DFT results

Formula  Space group  Method  Re εr at 633 nm wavelength  Imaginary relative permittivity (2nk) at 633 nm
Mn3Sr4Ge3O15  #176  r2SCAN+U  3.7  0.80
PdZrMg  #189  DFT (r2SCAN)  -12  20
Ti3HfCN3  #221  DFT (r2SCAN)  -4.0  4.8
ZrNb2B6  P6/mmm  DFT (r2SCAN)  -10  14